crystal & space group & functional & result \\
\hline
ZrTi5C6 & C2/m & DFT (r2SCAN) & unit cell volume 255.6 Å³; number of atoms in the cell 24 \\
tetragonal AlAgMg$_{2}$Te$_{4}$ & #121 & hybrid DFT (HSE06) & unit cell volume 515.9 Å³; number of atoms in the cell 16; volume per atom 32.24 Å³ \\